First-principles data

We ran PBE0 on Na4CaCd3Zr2O10 (P-1) and found that its volume of the conventional unit cell (20 atoms) is 256.0 Å³ and its volume per atom is 12.80 Å³.
We ran r2SCAN meta-GGA on Co3Pt2Cu3 (P4mm) and found that its volume of the conventional unit cell is 99.36 Å³, its number of atoms in the cell is 8 and its volume per atom is 12.42 Å³.
We ran DFT (PBEsol) on YTiCu6 (Pmm2) and found that its volume of the conventional unit cell is 112.3 Å³ and its number of formula units Z is 1.
When Ca2RhVO6 (P4/mmm) is calculated with SevenNet-0 (machine-learned potential), the volume of the conventional unit cell is 118.0 Å³, the number of formula units Z is 1 and the volume per atom is 11.80 Å³.
We ran r2SCAN+U on V3As2O9 (P4bm) and found that its volume of the conventional unit cell is 367.1 Å³ and its number of atoms in the cell is 28.
When ThIr2Sn2 (P4/nmm) is calculated with r2SCAN meta-GGA, the volume of the conventional unit cell (Z = 2) is 214.2 Å³.
We ran r2SCAN+rVV10 on CsCdNpS3 (Cmcm) and found that its volume of the conventional unit cell (Z = 4) is 704.9 Å³ and its volume per atom is 29.37 Å³.
We ran r2SCAN meta-GGA on cubic sodium tantalate and found that its volume of the conventional unit cell (5 atoms) is 61.37 Å³ and its volume per atom is 12.27 Å³.
When Mn2MoSeTe5 (Cm) is calculated with rVV10 (remark: doubtful), the volume of the conventional unit cell is 451.0 Å³ and the number of formula units Z is 2.
We ran Stillinger-Weber (force field) on CdHgSSe (P3m1) and found that its volume of the conventional unit cell is 105.7 Å³ and its number of formula units Z is 1.
When Ba2MgS3 (P-3m1) is calculated with r2SCAN meta-GGA, the volume of the conventional unit cell is 164.4 Å³ and the number of atoms in the cell is 6.
We ran HSE06 hybrid DFT on Ti3TaNb2W3Al3 (Cmm2) and found that its volume of the conventional unit cell (Z = 2) is 392.7 Å³.
When K2Li3FeS4 (C222) is calculated with r2SCAN meta-GGA, the volume of the conventional unit cell is 418.4 Å³ and the number of formula units Z is 2.
We ran DFT (PBE) on Y2GaIn2As (Amm2) and found that its volume of the conventional unit cell (Z = 2) is 283.0 Å³.
When Pb3CdSeTe3 (Pmmm) is calculated with DFT (PBEsol), the volume of the conventional unit cell (Z = 1) is 242.5 Å³.
We ran PET-OMat-S (machine-learned potential) on CoNi4Si10 (Immm) and found that its volume of the conventional unit cell (30 atoms) is 394.3 Å³ and its volume per atom is 13.14 Å³.
We ran r2SCAN meta-GGA on BaZnTi2N4 (Ama2) and found that its volume of the conventional unit cell (Z = 4) is 535.0 Å³.
We ran PET-OMat-S (machine-learned potential) on silicon-II and found that its volume of the conventional unit cell (4 atoms) is 61.22 Å³ and its volume per atom is 15.30 Å³.
We ran GFN1-xTB (tight binding) on RuRh7 (Fm-3m) and found that its volume of the conventional unit cell (32 atoms) is 454.5 Å³.
We ran r2SCAN meta-GGA on Zr3Al (I4/mmm) and found that its volume of the conventional unit cell (8 atoms) is 169.4 Å³ and its volume per atom is 21.18 Å³.
We ran r2SCAN meta-GGA on CaMo13P9 (P-6m2) and found that its volume of the conventional unit cell is 336.9 Å³ and its number of atoms in the cell is 23.
We ran PET-OMat-S (machine-learned potential) on Li4SiCPN3 (Amm2) and found that its volume of the conventional unit cell is 334.1 Å³ and its number of atoms in the cell is 20.
We ran PET-OMat-S (machine-learned potential) on B2AlIn5Sb4As4 (Imm2) and found that its volume of the conventional unit cell is 872.3 Å³ and its number of atoms in the cell is 32.
We ran rVV10 on C34H24Se2 (C2/c) and found that its volume of the conventional unit cell (Z = 4) is 2372 Å³ and its volume per atom is 9.882 Å³.